First-principles data

crystal & symmetry & method & heat of fusion by a potential corrected by DFT [kJ/mol] & volume change on melting (DFT-corrected potential) [%] & melting temperature T$_m$ [K] \\
\hline
La1 O4 Ta1 & Cmc2$_1$ & PET-MAD corrected by r2SCAN, by thermodynamic integration & 78.0 & 9.5 & 1859 \\
In5 Pt11 & P2/m & PET-MAD corrected by r2SCAN, by thermodynamic integration & 267 & 7.8 & 1181 \\